First-principles data

* TiV₂Ru (space group #216): SevenNet-0 (machine-learned potential) unit cell volume (16 atoms) 226.2 Å³
* GeSb2Te4 (space group R-3m): GGA-PBEsol unit cell volume (hexagonal axes, Z = 3) 605.7 Å³
* Zr₂Ir (space group #140): PET-OMAD-S (machine-learned potential) unit cell volume 235.8 Å³, number of formula units Z 4, volume per atom 19.65 Å³
* Sn₃SiGe₄ (space group #156): SevenNet-0 (machine-learned potential) unit cell volume 222.2 Å³, number of formula units Z 1